DFT results

HSE06 run on Ba₂ZnBi₂ (Ibam, No. 72) finished: longest distance from Ba to its first shell of neighbours = 3.706 Å
PBEsol run on BaGd₂Se₃ (C2/m, No. 12), (100)-plane biaxial strain: +0.8% finished: longest distance from Ba to its first shell of neighbours = 3.203 Å, strain normal to the (100) plane = -0.735 %